Calculations on an interstitial carbon atom in Al₀.₂₈₅₇Mg₀.₁₄₂₉O₀.₅₇₁₄ glass with HSE06 hybrid DFT (remark: this method failed its lab check; a learned potential made the glass) yield a standard deviation over sites of the transition level above valence band (+3/+2) of 0.41 eV, a standard deviation over sites of the transition level above valence band (+2/+1) of 0.35 eV, a standard deviation over sites of the transition level above valence band (+1/0) of 0.54 eV, a standard deviation over sites of the transition level above valence band (0/-1) of 0.24 eV, a standard deviation over sites of the transition level above valence band (-1/-2) of 0.65 eV and a standard deviation over sites of the transition level above valence band (-2/-3) of 0.54 eV.